DFT results

MACE-MPA-0+D3(BJ) (machine-learned potential) gives KNaBa2Br6 in R3 an elastic modulus C44 of 4.98 GPa, a Hill-averaged Poisson ratio of 0.371, an aggregate compressional wave velocity VP of 2.337 km s⁻¹, an isotropic aggregate VS of 1.059 km s⁻¹ and an elastic Debye temperature θD of 105.1 K.